Computed values

orthorhombic K$_{2}$TeSe$_{2}$ in Immm, orthorhombic; DFT-r2SCAN; unit cell volume 312.6 Å³; number of atoms in the cell 10
orthorhombic HfTa in Cmmm, orthorhombic; MACE-MPA-0 (machine-learned potential) (remark: doubtful: it relaxed to a cell whose proportions differ from the given one's by over 8%); unit cell volume (Z = 2) 79.95 Å³
orthorhombic CaLa$_{2}$Al in Cmcm, orthorhombic; DFT-r2SCAN; volume of the unit cell 499.0 Å³; number of formula units Z 4
cubic Zr$_{3}$WN$_{4}$ in Pm$\bar{3}$m, cubic; PET-OMat-S (machine-learned potential); cell volume V 92.92 Å³; number of formula units Z 1; volume per atom 11.61 Å³
monoclinic Sr$_{3}$Ga$_{2}$As$_{4}$ in C2/c, monoclinic; r²SCAN+rVV10; unit cell volume 960.1 Å³; number of formula units Z 4
orthorhombic PdS$_{2}$; revPBE+D3; unit cell volume (Z = 4) 204.1 Å³
Sr2OIBr in C2/m; r²SCAN+rVV10; cell volume V (Z = 4) 646.6 Å³
trigonal SrSbAsO$_{6}$ in P$\bar{3}$1m, trigonal; DFT-r2SCAN; cell volume (Z = 2) 244.1 Å³; volume per atom 13.56 Å³
BaLa4Ag5 in P4/mmm; revTPSS; unit-cell volume 279.3 Å³; number of formula units Z 1
SrPbGeO5 in C2/c; DFT-r2SCAN; volume of the conventional unit cell 460.2 Å³; number of atoms in the cell 32
HfFe4Al8 in I4/mmm; DFT-r2SCAN; unit-cell volume (Z = 2) 363.5 Å³
Y2IrCu3Ge4 in P-4m2; DFT-r2SCAN; unit cell volume (10 atoms) 169.8 Å³